Simulation summary

Calculations on chalcopyrite As2GeMg with PBE yield a m_e* of 0.06 m0.